Calculated properties

## VMo2Cr (space group F-43m)
r2SCAN results
energy above the hull (EAH): 103 meV per atom
cohesive energy of the solid: 4.85 eV atom⁻¹
N(EF): 0.52 per eV per atom
bare Sommerfeld coefficient: 4.84 mJ/(mol K²)
theoretical density: 8.59 g cm⁻³

## tetragonal LaCo2B2C (space group #139)
r2SCAN results
energy above the hull (EAH): 111 meV per atom
cohesive energy of the solid: 5.85 eV atom⁻¹
N(EF): 0.35 per eV per atom
bare Sommerfeld coefficient: 4.98 mJ/(mol K²)
theoretical density: 6.84 g cm⁻³

## tetragonal W8Cr (space group #139)
r2SCAN results
energy above the hull (EAH): 69 meV per atom
cohesive energy of the solid: 7.40 eV atom⁻¹
N(EF): 0.39 per eV per atom
bare Sommerfeld coefficient: 8.28 mJ/(mol K²)
theoretical density: 18.16 g cm⁻³
formation energy with SOC: 0.074 eV atom⁻¹

## Sr2RhIrN2 (space group Pmmm)
r2SCAN results
energy above the hull (EAH): 0.0 meV per atom
cohesive energy of the solid: 4.98 eV atom⁻¹
N(EF): 0.31 per eV per atom
bare Sommerfeld coefficient: 4.38 mJ/(mol K²)
theoretical density: 7.45 g cm⁻³
formation energy with SOC: -0.686 eV atom⁻¹

## monoclinic Ba2Ca3Rh2 (space group #12)
r2SCAN results
energy above the hull (EAH): 66 meV per atom
cohesive energy of the solid: 3.26 eV atom⁻¹
N(EF): 0.56 per eV per atom
bare Sommerfeld coefficient: 9.24 mJ/(mol K²)
theoretical density: 4.36 g cm⁻³

## monoclinic Sc2Zr2Co2In5 (space group #10)
r2SCAN results
energy above the hull (EAH): 0.0 meV per atom
cohesive energy of the solid: 4.14 eV atom⁻¹
N(EF): 0.53 per eV per atom
bare Sommerfeld coefficient: 13.8 mJ/(mol K²)
theoretical density: 7.16 g cm⁻³

## LaMnGa3 (space group Pm-3m)
r2SCAN results
energy above the hull (EAH): 126 meV per atom
cohesive energy of the solid: 3.60 eV atom⁻¹
N(EF): 0.27 per eV per atom
bare Sommerfeld coefficient: 3.20 mJ/(mol K²)
theoretical density: 6.56 g cm⁻³

## rhombohedral Y2Rh3Ga (space group #166)
r2SCAN results
energy above the hull (EAH): 0.0 meV per atom
cohesive energy of the solid: 5.47 eV atom⁻¹
N(EF): 0.45 per eV per atom
bare Sommerfeld coefficient: 6.42 mJ/(mol K²)
theoretical density: 8.68 g cm⁻³

## tetragonal Hf4Fe3Al16 (space group #123)
r2SCAN results
energy above the hull (EAH): 93 meV per atom
cohesive energy of the solid: 4.52 eV atom⁻¹
N(EF): 0.30 per eV per atom
bare Sommerfeld coefficient: 16.1 mJ/(mol K²)
theoretical density: 5.94 g cm⁻³
formation energy with SOC: -0.304 eV atom⁻¹

## tetragonal La2NiGa4Sn2 (space group #139)
r2SCAN results
energy above the hull (EAH): 131 meV per atom
cohesive energy of the solid: 3.92 eV atom⁻¹
N(EF): 0.42 per eV per atom
bare Sommerfeld coefficient: 8.91 mJ/(mol K²)
theoretical density: 7.26 g cm⁻³
formation energy with SOC: -0.539 eV atom⁻¹

## tetragonal TaMoRh6 (space group #123)
r2SCAN results
energy above the hull (EAH): 28 meV per atom
cohesive energy of the solid: 6.21 eV atom⁻¹
N(EF): 0.58 per eV per atom
bare Sommerfeld coefficient: 10.88 mJ/(mol K²)
theoretical density: 13.04 g cm⁻³
formation energy with SOC: -0.427 eV atom⁻¹

## orthorhombic Rb3K4O4 (space group #38)
r2SCAN results
energy above the hull (EAH): 99 meV per atom
cohesive energy of the solid: 2.58 eV atom⁻¹
N(EF): 0.86 per eV per atom
bare Sommerfeld coefficient: 22.2 mJ/(mol K²)
theoretical density: 3.12 g cm⁻³

## monoclinic Ag4Br2ClF2 (space group #12)
r2SCAN results
energy above the hull (EAH): 5 meV per atom
cohesive energy of the solid: 2.70 eV atom⁻¹
N(EF): 0.39 per eV per atom
bare Sommerfeld coefficient: 8.28 mJ/(mol K²)
theoretical density: 5.85 g cm⁻³

## Ba2Pd4SnSb3 (space group P-4m2)
r2SCAN results
energy above the hull (EAH): 0.0 meV per atom
cohesive energy of the solid: 3.99 eV atom⁻¹
N(EF): 0.50 per eV per atom
bare Sommerfeld coefficient: 11.7 mJ/(mol K²)
theoretical density: 8.04 g cm⁻³
formation energy with SOC: -0.845 eV atom⁻¹

## orthorhombic CaIn2 (space group #74)
r2SCAN results
energy above the hull (EAH): 61 meV per atom
cohesive energy of the solid: 2.83 eV atom⁻¹
N(EF): 0.35 per eV per atom
bare Sommerfeld coefficient: 2.46 mJ/(mol K²)
theoretical density: 5.47 g cm⁻³

## hexagonal Ca6PdSi2 (space group #189)
r2SCAN results
energy above the hull (EAH): 105 meV per atom
cohesive energy of the solid: 3.32 eV atom⁻¹
N(EF): 0.72 per eV per atom
bare Sommerfeld coefficient: 15.21 mJ/(mol K²)
theoretical density: 2.70 g cm⁻³

## ZrPdSb2 (space group P4/nmm)
r2SCAN results
energy above the hull (EAH): 103 meV per atom
cohesive energy of the solid: 4.32 eV atom⁻¹
N(EF): 0.28 per eV per atom
bare Sommerfeld coefficient: 2.60 mJ/(mol K²)
theoretical density: 8.62 g cm⁻³
formation energy with SOC: -0.593 eV atom⁻¹

## hexagonal Hf2FeAl3 (space group #194)
r2SCAN results
energy above the hull (EAH): 0.0 meV per atom
cohesive energy of the solid: 5.16 eV atom⁻¹
N(EF): 0.55 per eV per atom
bare Sommerfeld coefficient: 7.74 mJ/(mol K²)
theoretical density: 8.32 g cm⁻³
formation energy with SOC: -0.468 eV atom⁻¹

## Ca2Pd7InP3 (space group I-4m2)
r2SCAN results
energy above the hull (EAH): 0.0 meV per atom
cohesive energy of the solid: 4.37 eV atom⁻¹
N(EF): 0.41 per eV per atom
bare Sommerfeld coefficient: 12.3 mJ/(mol K²)
theoretical density: 7.68 g cm⁻³

## MnAu12Al6 (space group R-3)
r2SCAN results
energy above the hull (EAH): 49 meV per atom
cohesive energy of the solid: 3.76 eV atom⁻¹
N(EF): 0.31 per eV per atom
bare Sommerfeld coefficient: 13.9 mJ/(mol K²)
theoretical density: 12.83 g cm⁻³
formation energy with SOC: -0.313 eV atom⁻¹

## tetragonal TiTaV2Ge2 (space group #99)
r2SCAN results
energy above the hull (EAH): 9 meV per atom
cohesive energy of the solid: 5.50 eV atom⁻¹
N(EF): 0.43 per eV per atom
bare Sommerfeld coefficient: 6.12 mJ/(mol K²)
theoretical density: 8.75 g cm⁻³
formation energy with SOC: -0.545 eV atom⁻¹

## rhombohedral LaPtCu2 (space group #160)
r2SCAN results
energy above the hull (EAH): 95 meV per atom
cohesive energy of the solid: 4.89 eV atom⁻¹
N(EF): 0.39 per eV per atom
bare Sommerfeld coefficient: 3.68 mJ/(mol K²)
theoretical density: 9.83 g cm⁻³
formation energy with SOC: -0.526 eV atom⁻¹

## monoclinic Sr2Mg2Au (space group #15)
r2SCAN results
energy above the hull (EAH): 74 meV per atom
cohesive energy of the solid: 2.43 eV atom⁻¹
N(EF): 0.65 per eV per atom
bare Sommerfeld coefficient: 7.60 mJ/(mol K²)
theoretical density: 4.54 g cm⁻³
formation energy with SOC: -0.349 eV atom⁻¹

## hexagonal Sc3PtCu2In3 (space group #189)
r2SCAN results
energy above the hull (EAH): 60 meV per atom
cohesive energy of the solid: 4.24 eV atom⁻¹
N(EF): 0.51 per eV per atom
bare Sommerfeld coefficient: 10.71 mJ/(mol K²)
theoretical density: 7.78 g cm⁻³
formation energy with SOC: -0.595 eV atom⁻¹